Calculated properties

At the r2SCAN shifted to the HSE06 gap level, SrMg2V2O8 [#110] shows a n_o(589 nm) of 2.02 and a refractive index for 589 nm light polarised parallel to the c-axis of 1.98.

According to r2SCAN+rVV10 shifted to the HSE06 gap, Cs2Sc2NpTe6 [#12] has a n(589 nm, E ⊥ ab) of 2.68, a refractive index at 589 nm in a direction 30° from the b axis of 2.97 and a refractive index at 589 nm in a direction 30° from the a axis of 3.26.